DFT results

| Compound | Symmetry | System | Functional | Remark | Result | expt. |
|---|---|---|---|---|---|---|
| LaAg<sub>4</sub>Ga | No. 216 | - | r²SCAN | - | calculated band gap 0.14 eV | - |
| chalcopyrite copper thiogallate | No. 122 | - | r²SCAN+rVV10, quasi-harmonic to first order | - | thermal expansion along c at 300 K by r2SCAN 6.4 10⁻⁶/K | linear thermal expansion coefficient = 6.9 10⁻⁶/K (tetragonal, along c) |
| LiCuCO<sub>3</sub> | No. 14 | Zn substituting for Li (Zn<sub>Li</sub>), growth conditions most conducive to defect formation | r²SCAN with HSE06 band edges | - | formation energy with Fermi level at valence band top (charge +1) 0.43 eV; formation energy with Fermi level at valence band top (charge 0) 2.95 eV; formation energy with Fermi level at valence band top (charge -1) 4.69 eV; formation energy with Fermi level at valence band top (charge -2) 7.54 eV; formation energy with Fermi level at valence band top (charge -3) 9.98 eV | - |
| PdSn<sub>3</sub> | No. 64 | - | r²SCAN | - | elastic constant (C44) 33.0 GPa; elastic constant (C55) 24.7 GPa; elastic constant (C66) 22.3 GPa | - |
| Ra<sub>2</sub>AmIrO<sub>6</sub> | No. 225 | - | r²SCAN | - | electrons per atom (filled shells, Am 6d) 1.6; band centre from the Fermi level (filled shells, Am 6d) -4.71 eV; electrons per atom (filled shells, Am 5f) 6.2; band centre from the Fermi level (filled shells, Am 5f) -1.05 eV; electrons per atom (filled shells, Ir 5d) 6.5; band centre from the Fermi level (filled shells, Ir 5d) -4.17 eV | - |
| CsK2AgO | P4/mmm | - | HSE | - | calculated band gap 0.89 eV | - |
| NH<sub>4</sub>H<sub>2</sub>PO<sub>3</sub> | No. 14 | - | r²SCAN+rVV10 | - | field gradient Vzz (N) -0.70 ×10²¹ V/m²; field gradient's asymmetry (N) 0.25; quadrupole coupling size (N) 0.344 MHz; highest NQR line (N) 0.280 MHz; field gradient Vzz (P) 3.87 ×10²¹ V/m²; field gradient's asymmetry (P) 0.17 | - |
| BeCN<sub>2</sub> | No. 122 | Ge substituting for N (Ge<sub>N</sub>), site fraction 1/24 | HSE | - | calculated widest gap near the Fermi level 1.781 eV; calculated gap between filled and empty levels 1.781 eV; net spin moment of the cell 1 μB; largest spin moment on one atom 0.077 μB | - |
| AgBiSbS<sub>4</sub> | No. 74 | - | r²SCAN+rVV10 | - | electrons per atom (filled shells, Ag 4d) 9.8; band centre from the Fermi level (filled shells, Ag 4d) -3.70 eV; electrons per atom (filled shells, Bi 6s) 2.0; band centre from the Fermi level (filled shells, Bi 6s) -10.16 eV; electrons per atom (filled shells, Bi 6p) 2.2; electrons per atom (filled shells, Sb 5s) 1.7 | - |
| α1-chromium(II) pyrophosphate | No. 15 | - | r²SCAN+U | - | net moment 0.00 μB/atom | - |
| Li2(SH)(SeH) | Pm | - | r²SCAN shifted to the HSE06 gap | - | onset of direct absorption at 1 per μm 4.53 eV; calculated onset above band gap 0.38 eV; onset of direct absorption at 10 per μm 6.14 eV; direct absorption at 589 nm 0.00 per μm; efficiency of an ideal solar cell 0.5 μm thick by direct absorption 0.0 % | - |
| Ca<sub>4</sub>H<sub>7</sub>F | No. 215 | - | HSE | - | onset of strong absorption (10 per μm) 5.098 eV; reflectance at 589 nm 8.994 %; refractive index at 589 nm 1.857; extinction coefficient at 589 nm 0.001; refractive index at 193 nm 1.713; extinction coefficient at 193 nm 1.067 | - |
| TbScSb | No. 129 | - | r²SCAN+rVV10 | - | elastic constant (C11) 125 GPa; elastic constant (C12) 61.1 GPa; elastic constant (C13) 39.2 GPa; elastic constant (C33) 162 GPa; elastic constant (C44) 42.5 GPa; elastic constant (C66) 69.8 GPa | - |
| Hf2ZrBi | P21/m | - | r²SCAN | - | states at the Fermi level 0.81 per eV per atom | - |
| Gd<sub>3</sub>VO<sub>7</sub> | No. 20 | - | HSE | - | calculated band gap 2.88 eV | - |
| ZnBeSe2 | Cm | - | r²SCAN | - | electron mass (at 3° from c) 0.21 m_e; electron mass (along b) 0.22 m_e; electron mass (at 3° from the normal to the bc plane) 0.24 m_e | - |
| GdAuO<sub>3</sub> | No. 57 | - | r²SCAN | - | sizes of spin moments (with spin-orbit coupling, Gd) 6.84 μB | - |
| ThMn<sub>12</sub> | No. 119 | - | r²SCAN | - | elastic constant (C11) 177 GPa; elastic constant (C12) -0.1 GPa; elastic constant (C13) 32.5 GPa; elastic constant (C33) 125 GPa; elastic constant (C44) 58.6 GPa; elastic constant (C66) 38.0 GPa | - |
| Ca<sub>2</sub>Pd<sub>4</sub>SbAs<sub>3</sub> | No. 115 | - | r²SCAN | - | interband ε2 (0.5 eV) 82; interband ε2 (0.75 eV) 45; interband ε2 (1 eV) 33; interband ε2 (1.25 eV) 28; interband ε2 (1.5 eV) 16; interband ε2 (2 eV) 7.9 | - |
| Mg<sub>5</sub>Ga<sub>5</sub>Sn | No. 187 | - | r²SCAN | - | width of hyperbolic range 0.00 eV; mean interband ε2 from 800 to 2500 nm 102 | - |
| AlNbO<sub>4</sub> (aluminum orthoniobate) | No. 109 | - | PET-MAD-S 1.6 (machine-learned potential) | - | bulk modulus 222 GPa | - |
| hexagonal TiB<sub>2</sub> (0001)/tetragonal CaMoO<sub>4</sub> (101) | - | - | r²SCAN+rVV10 | this method failed a lab check: work of separation | work of separation 3.15 J/m² | - |
| BaPdSeO<sub>6</sub> | No. 149 | - | r²SCAN | - | bulk over shear modulus 2.41; longitudinal sound speed 5.58 km/s; transverse sound speed 2.88 km/s; mean sound speed 3.23 km/s; Debye temperature 396 K; minimum lattice thermal conductivity 1.1 W/(m K) | - |
| CuInSiTe<sub>4</sub> | No. 82 | - | r²SCAN and r²SCAN+rVV10 | - | largest Pockels coefficient 6.28 pm/V; largest n3r 192 pm/V; largest n3r over the permittivity along the field 16.3 pm/V | - |